{"formula": "tetragonal Al2Au2CuSc2Zn", "sg": "P-4m2", "xc": "r²SCAN", "unit-cell volume [Å³]": 131.7, "number of atoms in the cell": 8}
{"formula": "rock-salt BaS", "sg": "Fm-3m", "xc": "GGA-PBEsol", "unit-cell volume (8 atoms) [Å³]": 255.1, "volume per atom [Å³]": 31.89}
{"formula": "monoclinic Be5S4Te", "sg": "P2_1", "xc": "HSE", "unit cell volume [Å³]": 314.4, "number of formula units Z": 2}
{"formula": "orthorhombic BaKLaS3", "sg": "Cmcm", "xc": "MACE-MPA-0 (machine-learned potential)", "remark": "doubtful: the cell's symmetry or starting geometry may have kept it from a lower structure", "unit cell volume [Å³]": 1281, "number of atoms in the cell": 24}
{"formula": "Al2PAs", "sg": "I-42d", "xc": "GGA-PBEsol", "unit cell volume [Å³]": 345.8, "number of formula units Z": 4}
{"formula": "Fr2TeAt6", "sg": "P63mc", "xc": "r2SCAN+rVV10", "unit cell volume (Z = 2) [Å³]": 865.3, "volume per atom [Å³]": 48.07}
{"formula": "tetragonal Ca2GaNPt", "sg": "P4/mmm", "xc": "GGA-PBEsol", "volume of the unit cell (Z = 1) [Å³]": 93.80}
{"formula": "monoclinic Co4Mn2MoP4W", "sg": "Pm", "xc": "GGA-PBEsol", "volume of the unit cell [Å³]": 136.5, "number of formula units Z": 1}
{"formula": "monoclinic Cu2GeS3", "sg": "Cc", "xc": "r²SCAN", "unit cell volume [Å³]": 438.7, "number of atoms in the cell": 24}
{"formula": "tetragonal Hf2InPt2Sb", "sg": "I-42d", "xc": "r²SCAN", "cell volume [Å³]": 511.9, "number of atoms in the cell": 24}
{"formula": "orthorhombic Si4Y5", "sg": "Pnma", "xc": "r²SCAN", "unit cell volume [Å³]": 841.0, "number of atoms in the cell": 36}
{"formula": "hexagonal BS", "sg": "P6_3mc", "xc": "rev-vdW-DF2", "cell volume [Å³]": 47.33, "number of atoms in the cell": 4, "volume per atom [Å³]": 11.83}